crystal  space group  case  theory  remark  result
orthorhombic SrRuO3  Imma  -  DFT (PBEsol)  -  softest optical mode frequency at q = 0 (negative if unstable) 85.28 cm⁻¹
cubic SrZrF6  Fm-3m  -  DFT (PBEsol)  doubtful  softest optical mode frequency at q = 0 (negative if unstable) 29.82 cm⁻¹
rhombohedral Sr2ScTaO6  R-3  -  r2SCAN+D3(BJ)-ATM  -  softest optical mode frequency at q = 0 (negative if unstable) -29.12 cm⁻¹; average electronic part of the relative permittivity 4.293; zero-frequency electronic refractive index (directional average) 2.072; birefringence (ne − no) -0.020
monoclinic Ge7Si  Cm  -  DFT (PBEsol)  -  softest optical mode frequency at q = 0 (negative if unstable) 58.45 cm⁻¹
cubic Cu3PSe4  P-43m  (001) biaxial strain, ε = -1%  SevenNet-l3i5 (machine-learned potential)  -  softest optical mode frequency at q = 0 (negative if unstable) 36.65 cm⁻¹
C3NH5I  -  isolated sheet, constrained to the C3NH5Br lattice  DFT (PBEsol)  -  softest optical mode frequency at q = 0 (negative if unstable) 17.76 cm⁻¹
monoclinic RbKAuSb  P21/m  constrained to the RbKAuAs lattice  DFT (PBEsol)  -  softest optical mode frequency at q = 0 (negative if unstable) 42.17 cm⁻¹
Li4NCl  R-3m  +1% biaxial strain in the (0001) plane  DFT (PBEsol)  -  softest optical mode frequency at q = 0 (negative if unstable) 135.3 cm⁻¹; average κL at 300 K 2.835 W/m·K; phonon thermal conductivity κph in the plane normal to c at 300 K 3.043 W/m·K; c-axis lattice thermal conductivity at 300 K 2.418 W/m·K; mean κ_lat of the monoisotopic crystal at T = 300 K 2.864 W/m·K
Mg3N2  P63/mmc  -0.75% biaxial strain in the (0001) plane  SG4  -  softest optical mode frequency at q = 0 (negative if unstable) 136.2 cm⁻¹
hexagonal RuB  P-6m2  (11-20) biaxial strain, ε = +1.2%  PET-OMAD-S (machine-learned potential)  -  softest optical mode frequency at q = 0 (negative if unstable) 538.6 cm⁻¹
orthorhombic Ba3SnS4  Pmm2  at a pressure of 2 GPa  r2SCAN meta-GGA  -  softest optical mode frequency at q = 0 (negative if unstable) 43.84 cm⁻¹
monoclinic CsC2O2  C2/m  -  DFT (PBEsol)  -  softest optical mode frequency at q = 0 (negative if unstable) 52.02 cm⁻¹; average electronic part of the relative permittivity 2.773; zero-frequency electronic refractive index (directional average) 1.665
MgSe2  R-3m  +3.6% biaxial strain in the (0001) plane  HSE06 hybrid DFT  -  softest optical mode frequency at q = 0 (negative if unstable) 89.91 cm⁻¹
rhombohedral YScAsTe  R3m  -  PET-OMat-S (machine-learned potential)  -  softest optical mode frequency at q = 0 (negative if unstable) 111.1 cm⁻¹
cubic AlNbO4  F-43m  -  DFT (PBEsol)  -  softest optical mode frequency at q = 0 (negative if unstable) 49.57 cm⁻¹; average electronic part of the relative permittivity 2.314; zero-frequency electronic refractive index (directional average) 1.521; birefringence (ne − no) 0.000
tetragonal HfNbRuZn  I4/mmm  -  DFT (PBEsol)  -  softest optical mode frequency at q = 0 (negative if unstable) 95.52 cm⁻¹